Calculations on F_O–Ti_Al in sapphire (Al2O3) with DFT (r2SCAN) yield a metastable trap level E_t − E_v (-/0) of 6.83 eV and a metastable trap level E_t − E_v (2-/-) of 6.57 eV.
Calculations on La_Zr–N_O in monoclinic ZrO2 [P21/c, No. 14] with hybrid DFT (HSE06) yield a metastable trap level E_t − E_v (2+/3+) of 1.75 eV, a metastable trap depth E_c − E_t (2+/3+) of 3.45 eV, a metastable trap level E_t − E_v (+/2+) of 1.49 eV, a metastable trap depth E_c − E_t (+/2+) of 3.72 eV, a metastable trap level E_t − E_v (-/0) of 2.52 eV and a metastable trap depth E_c − E_t (-/0) of 2.68 eV.
Calculations on Si on Hf's site next to a vacancy of Hf in HfSiO4 [I41/amd] with PBE0 (remark: Si_Hf–v_Hf(-4) may not be converged) yield a metastable trap level E_t − E_v (4-/3-) of 2.26 eV.
Calculations on Ba on Hf's site next to F on O's site in monoclinic HfO2 [P21/c] with hybrid DFT (HSE06) (remark: the host may rearrange around Ba_Hf–F_O(+1)) yield a metastable trap level E_t − E_v (0/+) of 1.43 eV and a metastable trap depth E_c − E_t (0/+) of 4.26 eV.
With DFT (r2SCAN), we obtain for Zr_La–O_i in hexagonal La2O3 (remark: the host may rearrange around Zr_La–O_i(-3)) a metastable trap level E_t − E_v (3-/2-) of 4.37 eV.
Calculations on Ta_Hf–Vac_O in ordered Hf0.5Zr0.5O2 [Pc, No. 7] (ordered alloy) with DFT (r2SCAN) (remark: some electrons of Ta_Hf–v_O(-5) may be the host's own; Ta_Hf–v_O(-5) may not be converged) yield a metastable trap level E_t − E_v (5-/4-) of 4.73 eV.
Calculations on Al_Ga–F_N in GaN with hybrid DFT (HSE06) yield a metastable trap level E_t − E_v (+/2+) of 2.78 eV, a metastable trap depth E_c − E_t (+/2+) of 0.42 eV, a metastable trap level E_t − E_v (0/+) of 2.34 eV and a metastable trap depth E_c − E_t (0/+) of 0.86 eV.
With DFT (r2SCAN), we obtain for Ca_Ga–Vac_Ga in beta-Ga2O3 [C2/m, No. 12] (remark: Ca_Ga–v_Ga can rearrange into a lower defect) a metastable trap level E_t − E_v (+/2+) of -0.29 eV and a metastable trap level E_t − E_v (2-/-) of 1.58 eV.